First-principles data

Sr(OH)2·H2O in Pmc21 was studied in r²SCAN+rVV10, where its phonon entropy S$_{ph}$(50 K) equals 8.0 J/(mol K), its phonon entropy S$_{ph}$(100 K) equals 31.2 J/(mol K), its phonon entropy S$_{ph}$(200 K) equals 79.2 J/(mol K), its phonon entropy S$_{ph}$(298 K) equals 120.0 J/(mol K), its phonon entropy S$_{ph}$(600 K) equals 211.2 J/(mol K) and its phonon entropy S$_{ph}$(1000 K) equals 289.6 J/(mol K). CoInNbNi in F-43m was studied in r²SCAN, where its E above hull equals 55 meV per atom, its cohesive energy equals 4.69 eV/atom, its DOS at the Fermi level equals 0.58 per eV per atom, its γ$_{bare}$ equals 5.44 mJ/(mol K²) and its density equals 9.23 g/cm³. a-Te-Ge-Sn-Si (29 at.% Ge, 12 at.% Sn and 9 at.% Si, balance Te) was studied in r²SCAN+rVV10 (remark: a learned potential made the glass), where its phonon contribution to the entropy at 300 K equals 5.38 k_B per atom and its zero-point energy equals 23.2 meV per atom. Within r²SCAN, CuMg$_3$Y$_3$Zn$_2$ in P-62m is found to have an E above hull of 0.0 meV per atom, a cohesive energy of 2.99 eV/atom, a DOS at the Fermi level of 0.79 per eV per atom, a γ$_{bare}$ of 16.65 mJ/(mol K²) and a density of 4.43 g/cm³. BSc$_2$SeSi in P-6m2 was studied in r²SCAN, harmonic, at constant volume, where its harmonic heat capacity at 298 K by r2SCAN equals 103.5 J/(mol K). Rb2Th2S5 in Cmce was studied in r²SCAN+rVV10, where its isochoric molar heat capacity at 50 K equals 80.1 J/(mol K), its isochoric molar heat capacity at 100 K equals 147.6 J/(mol K), its isochoric molar heat capacity at 200 K equals 197.1 J/(mol K), its isochoric molar heat capacity at 298 K equals 211.5 J/(mol K), its isochoric molar heat capacity at 600 K equals 221.4 J/(mol K) and its isochoric molar heat capacity at 1000 K equals 223.2 J/(mol K). Within PBEsol+DMFT, Fe$_3$Ni in P6$_3$/mmc (at 8 GPa) is found to have a γ of 39.344 mJ/(mol K²). Hf4BN3 in Pm-3m was studied in r²SCAN, quasi-harmonic to first order, at constant pressure, with the electrons' part, if any, where its heat capacity at constant pressure at 300 K (r2SCAN) equals 160.0 J/(mol K).